Simulation summary

crystal  symmetry  method  result
Pb3ScF9  R-3  r2SCAN+rVV10  volume of the conventional unit cell (hexagonal axes, Z = 6) 1190 Å³
BiSb3Te6  Cm  LDA  unit-cell volume (Z = 2) 628.8 Å³
La2AgIn7  P4mm  r2SCAN  unit cell volume (Z = 1) 267.3 Å³
Cd2ZnSe2Te  I-4m2  AM05  unit cell volume 336.0 Å³; number of formula units Z 2
CuCd2InS4  Fmm2  WC  cell volume V (32 atoms) 725.1 Å³
tetragonal Mn2Sb  P4/nmm  PBE  unit-cell volume 99.12 Å³; number of formula units Z 2; volume per atom 16.52 Å³
Hf3Si2  P4/mbm  MACE-MPA-0 (a learned potential that was trained on PBE), at its own relaxed structure and not DFT's  unit cell volume 178.8 Å³; number of formula units Z 2
TaPt3  Pmmn  PBEsol  cell volume (8 atoms) 123.1 Å³
BaTl2  P6_3/mmc  optB86b-vdW  unit cell volume (Z = 2) 203.5 Å³
WPt5  Cmmm  PET-OMat-S (machine-learned potential)  unit-cell volume 187.6 Å³; number of atoms in the cell 12; volume per atom 15.63 Å³
Cs2TlIrBr6  P63mc  r2SCAN  cell volume V (20 atoms) 760.6 Å³
Re2Be2Si  I4/mmm  r2SCAN  unit cell volume 119.2 Å³; number of formula units Z 2; volume per atom 11.92 Å³
CuNiAl  Pmmm  PBEsol  unit cell volume 41.84 Å³; number of formula units Z 1
InGa4Bi5  R3m  PBE  cell volume V (hexagonal axes) 1046 Å³; number of formula units Z 3
YNbO4  Cmcm  r2SCAN+U  cell volume V (Z = 4) 389.8 Å³; volume per atom 16.24 Å³
Cs2SrCdSb2  P-4m2  MS2  conventional cell volume 248.2 Å³; number of atoms in the cell 6